Crystal	Symmetry	Method	Im ε$_{inter}$ at ħω = 0.5 eV	Im ε$_{inter}$ at ħω = 0.75 eV	Im ε$_{inter}$ at ħω = 1 eV	Im ε$_{inter}$ at ħω = 1.25 eV	Im ε$_{inter}$ at ħω = 1.5 eV	Im ε$_{inter}$ at ħω = 2 eV
Mg8PdBi2	C2/m	r2SCAN meta-GGA	52	43	34	26	24	20